Simulation summary

Formula & Space group & Functional & Absorptive part ε$_2$ of the interband dielectric function averaged from 800 to 2500 nm \\
\hline
BaMgRu$_2$Ge$_2$ & P4mm & r2SCAN & 20 \\
Pd$_2$AuGa & P4/mmm & r2SCAN & 29 \\
Mo$_3$Al$_2$GeSi$_3$ & C2 & r2SCAN & 10 \\
La$_4$GeS$_3$ & I4/mmm & r2SCAN+rVV10 & 7.1 \\
Fe$_2$Zn$_3$ & I4/mmm & r2SCAN & 33 \\
AuGeSe & Pca2$_1$ & r2SCAN & 21 \\
BaBiAs$_2$ & C2/m & r2SCAN+rVV10 & 9.6 \\
Nb5SnGe2 & I4/mcm & r2SCAN & 37 \\
Ac2IrHg & R-3m & r2SCAN & 40 \\
Ba$_3$Ge$_2$Te$_6$ & I4/mmm & r2SCAN+rVV10 & 3.9 \\
Th4P3S & R-3m & r2SCAN & 17 \\
Fe$_2$CoAl & P4mm & r2SCAN & 39 \\